DFT results

Within r²SCAN, orthorhombic C2CoLu in Amm2 is found to have a superconducting critical temperature T_c at μ* = 0.10 of 0.27 K and a superconducting critical temperature T_c at μ* = 0.16 of 0.00 K.